{"formula": "ScFe₄Sn₆", "sg": "I4̄2m", "xc": "r2SCAN + SOC", "MAE/V [MJ/m³]": -0.73, "magnetic anisotropy ΔE [meV per magnetic atom]": -0.25, "magnetic polarization J (spin only) [T]": 0.48}
{"formula": "NiNbO₄", "sg": "C2/m", "xc": "r2SCAN+U", "minimum Nb–O interatomic distance [angstrom]": 1.80, "minimum Ni–O interatomic distance [angstrom]": 1.85}
{"formula": "In2Ga2P3As", "sg": "R3m", "case": "neutral H interstitial, 48-atom cell", "xc": "r²SCAN", "greatest distance moved by any host atom [angstrom]": 0.487}
{"formula": "TiCoCu", "sg": "Cmcm", "xc": "r²SCAN", "absorption cross section per unit volume of a small sphere in water from 400 to 700 nm [μm²/μm³]": 12, "absorption cross section per unit volume of a small sphere in water from 700 to 1350 nm [μm²/μm³]": 4.5}
{"formula": "Mg₂PtAg", "sg": "Fm3̄m", "xc": "r²SCAN", "absorption cross section per unit volume of a small sphere in water from 400 to 700 nm [μm²/μm³]": 22, "absorption cross section per unit volume of a small sphere in water from 700 to 1350 nm [μm²/μm³]": 1.7}
{"formula": "Im-3m Nb(110) on Fm-3m Na2O(110), fit 3", "xc": "r2SCAN+rVV10", "remark": "this method failed a lab check: work of separation", "interface separation energy [J m⁻²]": 1.63}
{"formula": "CeNdN₂", "sg": "R3̄m", "xc": "r²SCAN", "interband ε2 at 3 eV": 5.4, "interband ε2 at 5 eV": 3.4}
{"formula": "Ti₂RhNi", "sg": "P4/mmm", "case": "constrained to the Sc₂RhNi lattice", "xc": "HSE06", "lowest q = 0 optical phonon frequency ν_opt (minus sign if imaginary) [cm^-1]": -89.40}
{"formula": "ordered Sr₀.₅Ca₀.₅SnO₃", "sg": "Imm2", "xc": "SevenNet-0+D3(BJ) (machine-learned potential)", "lowest q = 0 optical phonon frequency ν_opt (minus sign if imaginary) [cm^-1]": -27.63}
{"formula": "ZrO2", "case": "Mg migration by the vacancy mechanism, monoclinic, on Zr's site, paired with a vacancy of Zr, charge -6", "xc": "RPA+ on HSE06's orbitals", "remark": "The guest and the vacancy have formal charges of one sign, so they may repel, and be kept together only by the definition; this method missed its lab check", "ΔEm ([0 0 1] direction) [eV]": 1.97}
{"formula": "ordered AgHg₀.₅Cd₀.₅F₄", "sg": "F222", "xc": "r²SCAN", "n(Ag 4d) per atom summed over filled states": 9.3, "mean energy of the filled silver 4d states measured from the valence band edge [eV]": -2.16, "n(Hg 5d) per atom summed over filled states": 9.9, "mean energy of the filled mercury 5d states measured from the valence band edge [eV]": -4.15, "n(Cd 4d) per atom summed over filled states": 10, "mean energy of the filled cadmium 4d states measured from the valence band edge [eV]": -5.93}
{"formula": "MgIrCuIn", "sg": "F4̄3m", "xc": "r²SCAN", "Ir 5d partial density of states at the Fermi level per eV per Ir atom": 0.67, "Cu 3d partial density of states at the Fermi level per eV per Cu atom": 0.099, "In 5s partial density of states at the Fermi level per eV per In atom": 0.064, "In 5p partial density of states at the Fermi level per eV per In atom": 0.43}
{"formula": "zinc-blende InAs", "sg": "F-43m", "case": "Cr on In's site", "xc": "r2SCAN+rVV10 with HSE06 band edges", "(+/0) thermodynamic transition level above the valence band edge [eV]": 0.15, "(+/0) thermodynamic transition level below the conduction band edge [eV]": 0.27, "experimental value": "InAs (F-43m): defect level below the conduction band 160 meV, or 0.16 eV (for Cr, donor)"}
{"formula": "La₆BiSbSe₆", "sg": "Cm", "xc": "GGA-PBEsol", "ΔEf [eV per atom]": -1.7}
{"formula": "alpha-alumina", "case": "defect pair of N replacing O and Ca replacing Al", "xc": "HSE06", "E_bind (isolated defects minus complex) for Ca_Al (q = -1) + N_O (q = +1) ⇌ (Ca_Al-N_O) (q = 0) [eV]": 1.17, "E_bind (isolated defects minus complex) for Ca_Al (q = -1) + N_O (q = 0) ⇌ (Ca_Al-N_O) (q = -1) [eV]": 0.15, "E_bind (isolated defects minus complex) for Ca_Al (q = -1) + N_O (q = -1) ⇌ (Ca_Al-N_O) (q = -2) [eV]": -1.08}
{"formula": "Sr2ScGaS5", "sg": "Cmc21", "xc": "r²SCAN", "peak center of the strongest Raman line [cm^-1]": 315, "percentage contribution of the strongest mode to the total integrated Raman intensity": 14, "scattering efficiency of the strongest Raman-active phonon [×10⁻⁹ per cm per sr]": 250, "total Raman efficiency S_tot [×10⁻⁹ per cm per sr]": 1700, "orientationally averaged clamped-ion permittivity": 5.37}
{"formula": "Ca₂LaCu", "sg": "P4mm", "case": "neutral Cu-on-La antisite defect, 32 atoms per supercell", "xc": "HSE06", "N(E) within ~0.4 eV of EF [states/eV per atom]": 0.807}
{"formula": "ordered Ba₀.₅Sr₀.₅Ge(010) surface", "sg": "Pmc2₁", "case": "film thickness 6.3 Å", "xc": "v2-sregTM", "N(E) within ~0.2 eV of EF [states/eV per atom]": 0.419}
{"formula": "Ag3PTe4", "sg": "Pmn21", "xc": "r2SCAN + SOC", "remark": "The undoped crystal's own electrons and holes change the coefficient by 10 μV/K or more up to 10¹⁸ per cm³ at 300 K, up to 10¹⁹ at 600 K and up to 10²⁰ at 900 K, and the second set's often at heavier doping and lower temperature too. Those values hang on the gap, and on giving electrons and holes the same relaxation time. r2SCAN usually makes a gap too narrow. HSE06 gives these bands a gap of 0.52 eV", "intrinsic c-axis conductivity per unit relaxation time (σc/τ) at T = 300 K [×10¹⁸ per Ω m s]": 0.055, "intrinsic c-axis conductivity per unit relaxation time (σc/τ) at T = 600 K [×10¹⁸ per Ω m s]": 0.41, "intrinsic c-axis conductivity per unit relaxation time (σc/τ) at T = 900 K [×10¹⁸ per Ω m s]": 1.3}
{"formula": "RbSrRu₂O₈", "sg": "C2/m", "case": "99Ru Mössbauer spectrum", "xc": "r²SCAN", "ruthenium isomer shift referenced to metallic ruthenium [mm/s]": 0.61, "eQV_zz(Ru) [mm/s]": -0.22, "Vzz(Ru) [×10²¹ V/m²]": -2.90, "η of the EFG at Ru": 0.01}
{"formula": "TlV₅S₈", "sg": "Cm", "xc": "r²SCAN", "mh* along b [m_0]": 1.2, "effective mass of holes at an angle of 22° to [101] [m_0]": 1.4, "effective mass of holes at an angle of 18° to [101̄] [m_0]": 2.0}
{"formula": "PbFCl-type lanthanum fluoride selenide", "sg": "P4/nmm", "xc": "SevenNet-l3i5 (machine-learned potential)", "compression modulus [GPa]": 86}
{"formula": "calcium lanthanum sulfide (CaLa₂S₄)", "sg": "I4̄2d", "xc": "r²SCAN", "electron mass m* in the basal (ab) plane [m_0]": 0.89, "electron effective mass along [001] [m_0]": 0.73}
{"formula": "YAuZnIn", "sg": "F4̄3m", "xc": "SCAN+rVV10", "volume [Å³/atom]": 20}